With r²SCAN+U, we obtain for monoclinic magnesium cobalt diphosphate (MgCoP₂O₇) [P2₁/c] an energy above hull of 2 meV/atom and a density of 3.53 g/cm³. Calculations on holes in the valence band of orthorhombic ordered Hg₀.₂₅Zn₀.₇₅Se [Pmn2₁] with HSE06 with spin–orbit coupling yield a highest power factor over relaxation time (300 K) of 5.2 ×10¹⁰ W/(m K² s), a highest power factor over relaxation time (600 K) of 16 ×10¹⁰ W/(m K² s) and a highest power factor over relaxation time (900 K) of 30 ×10¹⁰ W/(m K² s). Calculations on tetragonal SrPdMnGe₂ (100) [I4̄m2] (4.3 Å slab) with PBEsol+DMFT yield a largest lasting moment of a d shell in the paramagnet of 3.614 μB and a largest instantaneous moment of a d shell of 3.732 μB. Calculations on 1T-VSe2 [P-3m1] (+1% uniaxial strain along [0001]) with r²SCAN+D3(BJ) yield a net moment of 0.36 μB per atom. Calculations on PtNi3O6 [R3] with DFT-HSE06 yield a volume of 9.7 Å³ per atom. With r²SCAN with spin–orbit coupling, we obtain for free carriers (electrons) in monoclinic FePTe [P2₁/c] (remark: The undoped crystal's own electrons and holes change the coefficient by 10 μV/K or more up to 10¹⁹ per cm³ at 900 K, and the second set's often at heavier doping and lower temperature too. Those values hang on the gap, and on giving electrons and holes the same relaxation time. r2SCAN usually makes a gap too narrow) a Seebeck coefficient at 900 K (doping 1e+18 per cm³) of -397 μV/K, a Seebeck coefficient at 900 K (doping 1e+19 per cm³) of -610 μV/K, a Seebeck coefficient at 900 K (doping 1e+20 per cm³) of -460 μV/K and a Seebeck coefficient at 900 K (doping 1e+21 per cm³) of -263 μV/K. With PET-OMat-S (machine-learned potential), we obtain for tetragonal Ga₄NSbPAs [I4̄] a longitudinal speed of sound in a polycrystal of 5.147 km/s, a transverse speed of sound in a polycrystal of 3.035 km/s and an elastic Debye temperature of 365.3 K. Calculations on AcAlF6 [R-3m] with DFT-r2SCAN yield a mean Bader charge (Al) of 2.64 e, a mean Bader charge (Ac) of 2.56 e and a mean Bader charge (F) of -0.87 e. Calculations on rhombohedral SbInS₃ [R3c] with DD-r²SCANH yield a calculated band gap of 1.95 eV. With DFT-HSE06, we obtain for NiCoAsO6 [P-31c] a calculated band gap of 0.00 eV. Calculations on monoclinic ordered CuBTe₀.₅S₁.₅ [C2] with DFT-r2SCAN yield a lattice thermal conductivity along a at 300 K by the Boltzmann equation in r2SCAN of 5.80 W/(m K), a lattice thermal conductivity along b at 300 K by the Boltzmann equation in r2SCAN of 4.92 W/(m K), a lattice thermal conductivity along c at 300 K by the Boltzmann equation in r2SCAN of 5.79 W/(m K), a free path beyond which half of the heat is carried at 300 K by the Boltzmann equation in r2SCAN of 97.0 nm, a mean lattice thermal conductivity with one isotope of each element at 300 K by the Boltzmann equation in r2SCAN of 5.60 W/(m K) and a share of the heat-carrying phonons' scattering that is by four-phonon collisions at 300 K by the Boltzmann equation in r2SCAN of 8.2 %. Calculations on hexagonal GST147 with r²SCAN+rVV10 yield a field gradient's asymmetry (Ge) of 0.00. Calculations on orthorhombic BiInSe₃ [Cmc2₁] with r²SCAN and r²SCAN+rVV10 yield an electronic permittivity of 10.3, an ionic permittivity of 14.1, a refractive index of 3.21, a birefringence of 0.536, a reflectance below the gap of 0.275 and an electronic polarisability of 25.3 Å³ per formula unit. Calculations on Zn2Ge2AsP3 [C2] with r²SCAN with spin–orbit coupling yield a valence split off energy of 0.13 eV, a valence spin splitting of 3 meV, a valence spin splitting coefficient α of 0.23 eV Å, a conduction spin splitting of 1 meV and a conduction spin splitting coefficient α of 0.15 eV Å. Calculations on C16H12Cd3N2O16 [P-1] with r²SCAN+rVV10 yield an elastic constant (C24) of 2.4 GPa, an elastic constant (C25) of -0.5 GPa, an elastic constant (C26) of 11.2 GPa, an elastic constant (C34) of -4.8 GPa, an elastic constant (C35) of -5.0 GPa and an elastic constant (C36) of 9.1 GPa. Calculations on beta-Si3N4 [P63/m] with DFT-PBEsol yield a hole mass (harmonic mean over directions) of 1.004 m_e. Calculations on monoclinic Ba₃Ca₂Si₂N₆ (001) [C2/c] (terminated by Ba over N, from the bulk band edges) with DFT-r2SCAN yield a surface ionization energy of 1.94 eV. Calculations on hexagonal ScNiPtGa [P6̄m2] with DFT-r2SCAN yield a permittivity at 633 nm (ε1) of -2.7 and a permittivity at 633 nm (ε2) of 14. With DFT-r2SCAN, we obtain for elpasolite Rb₂NaGdF₆ a gap slope with pressure of 2.0 meV/GPa, a calculated gap slope with log volume of -0.08 eV, a calculated least direct gap slope with log volume of -2.34 eV, a log moment slope with log volume of 0.01 and a hydrostatic bulk modulus of 39.9 GPa. Calculations on cubic NaPrTe₂ (210) [Fd3̄m] (terminated by NaPrTe₂ over NaPrTe₂) with r²SCAN+rVV10 yield a surface energy of 0.62 J/m². Calculations on MnTiO4 [P21/c] with r²SCAN+U yield a shear modulus of 123 GPa, a Young's modulus of 315 GPa, a Poisson ratio of 0.28, a density of 4.68 g/cm³, a hydrostatic bulk modulus of 233 GPa and a universal anisotropy index of 1.7. Calculations on AgSbSe [Pnma] with r²SCAN+rVV10 yield a net moment of 0.00 μB per atom. With DFT-PBEsol, we obtain for rhombohedral ScAlNAs [R3m] a density of 3.803 g/cm³, a mean distance to the nearest neighbour of 2.139 Å, a lattice constant a of 3.587 Å, a lattice constant c of 37.82 Å and a mean distance from the Sc site to its first shell of neighbours of 2.136 Å. Calculations on interstitial H in RuAsSe [P21] (in the growth that favours it most) with r²SCAN with HSE06 band edges yield a formation energy with Fermi level at valence band top (charge +1) of 0.56 eV and a formation energy with Fermi level at valence band top (charge 0) of 2.20 eV. Calculations on orthorhombic Mg₂OS [Pmmn] with DFT-r2SCAN yield an electron Frohlich coupling of 1.97, an electron polaron binding of 117 meV, an electron polaron mass of 0.75 m_e, a hole Frohlich coupling of 3.46, a hole polaron binding of 213 meV and a mean longitudinal polar phonon of 58 meV. With r²SCAN+rVV10, we obtain for trigonal Ti₂OSe₂ [P3̄m1] a density of 5.27 g/cm³, an energy above competing phases of 143 meV/atom, a cohesive energy of 5.47 eV/atom and a states at Fermi level of 0.74 per eV per atom. With PET-OMat-S+D3(BJ) (machine-learned potential), we obtain for beta-GaS [P63/mmc] (remark: without LO-TO splitting) a top optical phonon of 357 cm⁻¹. In experiments on it, the highest zone-centre phonon is 357.6 cm⁻¹ (β, 298 K, A1g mode, Raman). Calculations on tetragonal CrPdAl₂ [P4/mmm] with DFT-r2SCAN yield a permittivity at 633 nm (ε1) of 4.5 and a permittivity at 633 nm (ε2) of 18. Calculations on TlCr3S5 [C2/m] (at 300 K) with DFT-r2SCAN yield a median speed (heat carriers along the best direction) of 2.0 km/s and a median lifetime (heat carriers along the best direction) of 4.0 ps. Calculations on cubic Mg₉Ag₆Sb₈ [F4̄3m] with DFT-r2SCAN yield an energy of formation of -0.30 eV per atom. Calculations on Cs2NaInBr4 [P2/m] with DFT-HSE06 yield a calculated band gap of 3.61 eV. With r²SCAN with HSE06 band edges, we obtain for Si_B in hexagonal barium aluminum borate difluoride (BaAl(BO₃)F₂) [P6̄2c] a zero phonon line (hole capture at charge -1) of 5.83 eV, a relaxation energy (hole capture at charge -1) of 1.64 eV, a mean phonon energy (hole capture at charge -1) of 70 meV, a lower bound on the Huang Rhys factor (hole capture at charge -1) of 23.4, a classical barrier to nonradiative capture (hole capture at charge -1) of 2.68 eV and an emission peak if radiative (hole capture at charge -1) of 4.19 eV.